Simulation summary

[DFT (PBEsol)] Ti8In (#139): cell volume V = 307.9 Å³, number of atoms in the cell = 18